First-principles data

compound & symmetry & theory & remark & result \\
\hline
In$_5$Al$_2$N$_7$ & C2, #5 & GFN1-xTB (tight binding) & - & volume of the conventional unit cell (28 atoms) 441.0 Å³ \\
Li$_2$GaVO$_4$ & I$\bar{4}$m2, #119 & r2SCAN & - & volume of the conventional unit cell (16 atoms) 139.4 Å³ \\
MoSSe & P$\bar{3}$m1, #164 & GFN1-xTB (tight binding) & doubtful: it relaxed to a cell whose proportions differ from the given one's by over 8% & volume of the conventional unit cell 114.0 Å³; number of atoms in the cell 6 \\
Ni & Fm-3m & RPBE & - & volume of the conventional unit cell 44.76 Å³; number of atoms in the cell 4 \\